compound  space group  method  average interband ε₂ between 800 and 2500 nm
Ac₃Al₄Si₆  P3̄m1, trigonal  r2SCAN meta-GGA  22
Y₄ZrP₅  I4/mmm, tetragonal  r2SCAN meta-GGA  6.1
LaPdSn₂  Cmcm, orthorhombic  r2SCAN meta-GGA  24
V5Al2C3  R-3m  r2SCAN meta-GGA  28
NiPd₂Pt  P4mm, tetragonal  r2SCAN meta-GGA  54
Ca2ZrRh4As3  P-4m2  r2SCAN meta-GGA  25
EuMo₂Ge₂N  P4/mmm, tetragonal  r2SCAN meta-GGA  27
Hf₂TiAlN  P4/mmm, tetragonal  r2SCAN meta-GGA  34